Simulation summary

B3 BeS, uniaxial strain ∥ [001]: +2%, transverse dimensions constant by PET-OMat-S (machine-learned potential) (remark: without LO-TO splitting) → top zone-centre optical mode 541 cm⁻¹
MgTaNi4 (F-43m, no. 216) by r2SCAN → unscreened Drude plasma energy 3.20 eV, lowest-energy plasmon 8.66 eV, localized surface plasmon resonance quality factor −ε_1/ε_2 at 633 nm 0.15, total solar absorptance of an opaque surface 35 %, VLT (10 nm film) 19 %, ⟨ε_2^inter⟩ (800–2500 nm) 56
Sc3AlB4 (Pmmm, no. 47) by r2SCAN → distance between nearest boron atoms 1.80 Å, NN Sc–B separation 2.50 Å, NN Al–B separation 2.54 Å
I-43m Pd16S7(110)/R-3m PdCoO2(0001) junction by r2SCAN+rVV10 → work per unit area to separate the interface into two free surfaces 3.54 J/m^2, shortest nearest-neighbor distance across the interface 2.22 Å, contact potential across the interface 0.932 eV
ZrTiAl6 (P4/nmm, no. 129), SL with (m, n) = (2, 2) by r2SCAN+rVV10 → E_form -0.48 eV per atom
Ge28Si36Te36 glass by r2SCAN with HSE06's shift (remark: a learned potential made the glass) → n (λ = 1550 nm) 3.964
KZn2(BO3)Br2 (R32) by r2SCAN → volume per atom 22.4 Å³ per atom
HfPd9Sb2 (P4/mmm) by r2SCAN → unscreened Drude plasma energy 3.09 eV, minimum principal-axis bare plasma energy ħω_p,min 1.92 eV, total solar absorptance of an opaque surface 42 %, VLT (10 nm film) 16 %, hyperbolic spectral bandwidth Δ(ħω) 0.00 eV, ⟨ε_2^inter⟩ (800–2500 nm) 37
CeYCu2Si2 (P-3m1, no. 164) by r2SCAN → ω_p 2.24 eV, r.m.s. Fermi speed 3.06 ×10⁵ m/s, ρ_0 × λ 36.9 ×10⁻¹⁶ Ω m², lowest free-carrier plasma energy 1.17 eV, largest principal value of ω_p 2.62 eV, resistivity–mean free path product along the best axis 28.4 ×10⁻¹⁶ Ω m²
KNa2POS3 (Cm, no. 8), +4.5% equibiaxial strain in (001), other strain components zero by r2SCAN → lowest q = 0 optical phonon frequency ν_opt (minus sign if imaginary) 63.24 cm⁻¹, direction-averaged optical dielectric constant 3.077, direction-averaged n(0) 1.754
NbNiCu2 (Pmmn, no. 59) by SevenNet-0 (machine-learned potential) (remark: doubtful: it relaxed to a cell whose proportions differ from the given one's by over 8%) → volume per atom 13.0 Å³ per atom
Ta3GaC(001) (Cmcm, no. 63) by r2SCAN → E_surf 2.63 J/m^2
Sr3Si4P6 (P21/m), (10-1) surface, ending in SrSi over 2 P, from the bulk band edges by HSE06 → surface electron affinity 2.05 eV
HfPt6Al (P4/mmm) by r2SCAN → Al NQCC (absolute value) 0.195 MHz, highest ν_NQR(Al) 0.058 MHz
In3Al4P7 (R3m, no. 160), at the lattice parameters of In3Al4As7 by HSE06 → lowest q = 0 optical phonon frequency ν_opt (minus sign if imaginary) 40.61 cm⁻¹
C16H14CdN4O2Se2 (P21/c) by r2SCAN+rVV10 shifted to the HSE06 gap → static index of refraction (electronic only) 1.81, optical dielectric constant 3.28, 589 nm refractive index 1.86, birefringence Δn at long wavelengths 0.401, Δn at 589 nm 0.447, reciprocal dispersive power 21
Au2SiSe2S (Cmc2_1, no. 36) by PBEsol+D3(BJ) → computed energy band gap 1.07 eV
Ca3UO6 (P21/c), (001) surface by r2SCAN → E_surf 1.06 J/m^2
CsCoCl3·2H2O(100) (Pcca, no. 54), top layer H, then Cl, from the bulk band edges by HSE06 → surface electron affinity 2.69 eV
Y3Cu3Al8 (Immm, no. 71) by r2SCAN → unscreened Drude plasma energy 3.43 eV, minimum principal-axis bare plasma energy ħω_p,min 2.68 eV, lowest-energy plasmon 14.33 eV, total solar absorptance of an opaque surface 42 %, VLT (10 nm film) 18 %, hyperbolic spectral bandwidth Δ(ħω) 0.00 eV
brookite TiO2, uniaxial strain ∥ [100]: +1.5%, transverse dimensions constant by HSE06 → computed energy band gap 3.76 eV; vs measured: unstrained TiO2 (brookite, Pbca): band gap 3.0 eV
CaAu2In2 (I4/mmm, no. 139) by r2SCAN → E_form -0.56 eV per atom
FeSbO4 (Cmmm, no. 65) by Meep, on r2SCAN+U with the gap of HSE06 → wire grid polarizer contrast ratio at 365 nm 0.3 dB, transmission of the wire grid at 365 nm 96 %
2H-MoS2, Ba(Mo), at the chemical potential limit most favorable to the defect by r2SCAN+rVV10 with HSE06 band edges (remark: further charges may be stable) → ΔH_f (E_F = E_VBM + E_g/2) 7.71 eV
Co2O3 (R-3, no. 148) by r2SCAN+U → effective mass of electrons in the (001) plane 2.1 m_e, electron effective mass m_e* along the c direction 1.4 m_e
CrFe4Co (P4/mmm, no. 123) by r2SCAN → n(Cr 3d) per atom summed over filled states 5.2, occupied Cr 3d band center relative to the Fermi level -2.28 eV, n(Fe 3d) per atom summed over filled states 6.7, occupied Fe 3d band center relative to the Fermi level -2.98 eV, n(Co 3d) per atom summed over filled states 7.8, occupied Co 3d band center relative to the Fermi level -2.82 eV
Zr5SnSb3 (P6_3/mcm, no. 193) by r2SCAN → principal EFG component V_zz at the Sn site 17.6 ×10²¹ V/m², (V_xx − V_yy)/V_zz at the Sn site 0.00, principal EFG component V_zz at the Sb site 2.04 ×10²¹ V/m², (V_xx − V_yy)/V_zz at the Sb site 0.12, Sb NQCC (absolute value) 26.8 MHz, highest ν_NQR(Sb) 8.00 MHz
NdHo3S6 (P2_1/m, no. 11) by r2SCAN shifted to the HSE06 gap → refractive index for 589 nm light polarised at an angle of 6° to the a-axis 2.65, real part of the refractive index for E ∥ b at 589 nm 2.68, refractive index at 589 nm nearly normal to the ab plane 2.68
BaLa2Ru (R3m, no. 160) by r2SCAN → ratio of absorption cross-section to particle volume for a small sphere suspended in water at wavelengths of 400 to 700 nm 17 μm²/μm³, ratio of absorption cross-section to particle volume for a small sphere suspended in water at wavelengths of 700 to 1350 nm 6.0 μm²/μm³
Cu4Au3Zn2 (P-1, no. 2) by r2SCAN → NN Cu–Zn separation 2.60 Å, NN Au–Zn separation 2.63 Å
Rb6AuI5 (C2/m, no. 12) by r2SCAN+rVV10 → energy above the hull (EAH) 23 meV atom⁻¹, atomisation energy per atom 2.78 eV per atom, density 3.93 g/cm³, formation energy with SOC -1.423 eV per atom
SrAu2O4 (I4_1/a, no. 88), electrons as charge carriers by HSE06 + spin-orbit coupling → maximum power factor divided by relaxation time at 300 K 8.1 ×10¹⁰ W/(m K² s), maximum power factor divided by relaxation time at 600 K 16 ×10¹⁰ W/(m K² s), maximum power factor divided by relaxation time at 900 K 19 ×10¹⁰ W/(m K² s)